Calculated properties

TASK gives Ni2AuSn4 [R-3m] a density of electronic states g(E) within roughly 0.2 eV on either side of the Fermi level of 0.332 states/eV per atom.
HSE03+SOC predicts that Sc2SiTe [R-3m] has a density of electronic states g(E) within roughly 0.2 eV on either side of the Fermi level of 0.134 states/eV per atom.